We ran DFT-r2SCAN on RhCu2 (space group P-3m1) and found that its states at the Fermi level per eV per atom of its element (Rh 4d) is 1.07 and its states at the Fermi level per eV per atom of its element (Cu 3d) is 0.13.
We ran DFT-r2SCAN on SrPtP2 (space group P2/m) and found that its states at the Fermi level per eV per atom of its element (Sr 4d) is 0.085, its states at the Fermi level per eV per atom of its element (Pt 5d) is 0.035 and its states at the Fermi level per eV per atom of its element (P 3p) is 0.054.
We ran DFT-r2SCAN on HfCuAg (space group P4/nmm) and found that its states at the Fermi level per eV per atom of its element (Hf 5d) is 0.71, its states at the Fermi level per eV per atom of its element (Cu 3d) is 0.064 and its states at the Fermi level per eV per atom of its element (Ag 4d) is 0.046.
We ran DFT-r2SCAN on TiVCP (space group P63mc) and found that its states at the Fermi level per eV per atom of its element (Ti 3d) is 0.27, its states at the Fermi level per eV per atom of its element (V 3d) is 0.46, its states at the Fermi level per eV per atom of its element (C 2p) is 0.032 and its states at the Fermi level per eV per atom of its element (P 3p) is 0.051.
We ran DFT-r2SCAN on Sr7Pd2Ag2 (space group Imm2) and found that its states at the Fermi level per eV per atom of its element (Sr 4d) is 0.55, its states at the Fermi level per eV per atom of its element (Pd 4d) is 0.078 and its states at the Fermi level per eV per atom of its element (Ag 4d) is 0.023.
When Pd3BiTe (space group P2/m) is calculated with DFT-r2SCAN, the states at the Fermi level per eV per atom of its element (Pd 4d) is 0.40, the states at the Fermi level per eV per atom of its element (Bi 6s) is 0.043, the states at the Fermi level per eV per atom of its element (Bi 6p) is 0.68, the states at the Fermi level per eV per atom of its element (Te 5s) is 0.038 and the states at the Fermi level per eV per atom of its element (Te 5p) is 0.73.
When Y3NiRh2 (space group P4/mmm) is calculated with DFT-r2SCAN, the states at the Fermi level per eV per atom of its element (Y 4d) is 0.40, the states at the Fermi level per eV per atom of its element (Ni 3d) is 0.45 and the states at the Fermi level per eV per atom of its element (Rh 4d) is 0.42.
We ran DFT-r2SCAN on ordered Hf0.5Zr0.5Pt3 (space group P63/mmc) and found that its states at the Fermi level per eV per atom of its element (Hf 5d) is 0.050, its states at the Fermi level per eV per atom of its element (Zr 4d) is 0.072 and its states at the Fermi level per eV per atom of its element (Pt 5d) is 0.064.